{"compound": "4H-SiC", "system": "complex formed by an aluminum atom occupying a silicon lattice site and a fluorine atom occupying a carbon lattice site", "method": "r2SCAN meta-GGA", "metastable transition level ε(2+/+) measured from the VBM [eV]": 1.12, "metastable transition level ε(+/0) measured from the VBM [eV]": 1.01}
{"compound": "hexagonal La2O3", "system": "carbon atom occupying a lanthanum lattice site", "method": "r2SCAN meta-GGA", "remark": "C_La can rearrange into a lower defect", "metastable transition level ε(+/0) measured from the VBM [eV]": 3.94, "metastable transition level ε(0/−) measured from the VBM [eV]": 2.51, "metastable transition level ε(−/2−) measured from the VBM [eV]": 3.41}